First-principles data

Q: What does r²SCAN+rVV10 give for MgBeSe2 [Pna21]?
A: The total magnetic moment per atom is 0.00 μ_B/atom.

Q: What does r²SCAN give for BSeS [No. 41]?
A: The crystallographic density Dx is 3.76 g/cc, the energy relative to the most stable decomposition products is 235 meV/atom and the cohesive energy per atom is 3.99 eV atom⁻¹.

Task: estimate the PBE+D3(BJ) result for Cd2HgZnS4 [No. 156].
Answer: CBM effective mass 0.09 m0

Task: estimate the HSE06 result for Ni2FeTaO6 [R3].
Answer: calculated band gap 3.56 eV

Q: What does PET-MAD-S 1.6+D3(BJ) (machine-learned potential) give for ScAlN2 [No. 115]?
A: The average volume per atom is 12.2 Å^3/atom.

Q: What does r²SCAN give for Fe13Ge3 [No. 221]?
A: The crystallographic density Dx is 8.14 g/cc, the cohesive energy per atom is 4.55 eV atom⁻¹ and the DOS at the Fermi level is 0.65 per eV per atom.

Q: What does PBEsol give for BaPdBiSb [No. 63]?
A: The calculated band gap is 0.00 eV.

Q: What does r²SCAN give for ScAl3O6 [R-3]?
A: The average volume per atom is 9.3 Å^3/atom.